Calculated properties

We ran DFT-PBEsol on In3Al2P2Sb3 [R3m] (+1.5% biaxial strain in the (0001) plane) and found that its energy relative to the unstrained cell is 4.403 meV/atom and its mean in-plane stress, positive in tension is 1.613 GPa.
When BaCaAs2 [P-6m2] (+1% uniaxial strain along [1-100]) is calculated with SG4, the energy relative to the unstrained cell is 0.505 meV/atom and the uniaxial stress, positive in tension is 0.561 GPa.
We ran PET-MAD-S 1.6 (machine-learned potential) on Cu8Ge [I4/mmm] (+0.5% biaxial strain in the (001) plane) and found that its energy relative to the unstrained cell is 0.210 meV/atom and its mean in-plane stress, positive in tension is 0.558 GPa.
When RbSc5Te4Se4 [Cm] (+2.4% biaxial strain in the (001) plane) is calculated with CHGNet 0.3.0+D3(BJ) (machine-learned potential), the energy relative to the unstrained cell is 3.278 meV/atom and the mean in-plane stress, positive in tension is 0.770 GPa.
When RbGeSbBr6 [P312] (+2% uniaxial strain along [0001]) is calculated with DFT-r2SCAN, the energy relative to the unstrained cell is 0.268 meV/atom and the uniaxial stress, positive in tension is 0.113 GPa.
We ran DFT-r2SCAN on CsPbBr3 [R-3c] (+3% biaxial strain in the (0001) plane, other dimensions held) and found that its energy relative to the unstrained cell is 10.95 meV/atom and its mean in-plane stress, positive in tension is 1.321 GPa.
When PdP2 [C2/c] (-2.4% uniaxial strain along [001]) is calculated with DFT-PBEsol, the energy relative to the unstrained cell is 9.217 meV/atom and the uniaxial stress, positive in tension is -7.374 GPa.
We ran MACE-MPA-0 (machine-learned potential) on tetragonal TaRu (+1% biaxial strain in the (100) plane, other dimensions held) and found that its energy relative to the unstrained cell is 4.696 meV/atom and its mean in-plane stress, positive in tension is 4.631 GPa.
When Ti2Sn [P63/mmc] (+3% uniaxial strain along [11-20]) is calculated with DFT-HSE06, the energy relative to the unstrained cell is 9.573 meV/atom and the uniaxial stress, positive in tension is 5.697 GPa.
When B3As2Sb [P3m1] (-0.75% biaxial strain in the (10-10) plane) is calculated with DFT-r2SCAN, the energy relative to the unstrained cell is 1.773 meV/atom and the mean in-plane stress, positive in tension is -2.470 GPa.
When In4Sn [C2/m] (+1.5% biaxial strain in the (001) plane) is calculated with AM05 (remark: doubtful), the energy relative to the unstrained cell is 3.681 meV/atom.
We ran DFT-PBEsol on Na3MoO3F3 [R3] (-3% biaxial strain in the (0001) plane) and found that its energy relative to the unstrained cell is 7.592 meV/atom and its mean in-plane stress, positive in tension is -3.114 GPa.